formula & space group & method & remark & result \\
\hline
CaBe2Ge2-type PrNi2As2 & - & r2SCAN & - & conventional cell volume 167.2 Å³; number of formula units Z 2; volume per atom 16.72 Å³ \\
ZrPtCuAl & F-43m & HSE06 & - & conventional cell volume (Z = 4) 254.2 Å³ \\
Ca5Au4Al & P4/mmm & SevenNet-0 (machine-learned potential) & - & volume of the conventional unit cell (Z = 1) 247.7 Å³; volume per atom 24.77 Å³ \\
Si2TeS & P21 & r2SCAN+rVV10 & - & volume of the unit cell 205.8 Å³; number of formula units Z 2 \\
CuSb2Xe4F20 & I-4 & r2SCAN+rVV10 & - & unit cell volume 949.9 Å³; number of atoms in the cell 54 \\
La4NiPt3Sn2 & Cm & PBEsol & - & unit cell volume (Z = 2) 475.8 Å³ \\
AuAsO4 & C2/c & N12 & doubtful: it relaxed to a cell whose proportions differ from the given one's by over 8% & volume of the unit cell 390.5 Å³; number of formula units Z 4 \\
LaCa & R-3m & SOGGA11 & - & unit cell volume (hexagonal axes, Z = 3) 251.9 Å³ \\
rubidium graphite & P6/mmm & LDA & - & conventional cell volume (Z = 1) 114.8 Å³; volume per atom 12.75 Å³ \\
A15 Mo3Ir & - & r2SCAN & - & unit cell volume 122.6 Å³; number of atoms in the cell 8; volume per atom 15.33 Å³ \\
A15 V3As & - & HSEsol & - & volume of the unit cell 99.94 Å³; number of formula units Z 2 \\
In4AlAs5 & I-4m2 & r2SCAN & - & conventional cell volume 545.1 Å³; number of formula units Z 2; volume per atom 27.25 Å³ \\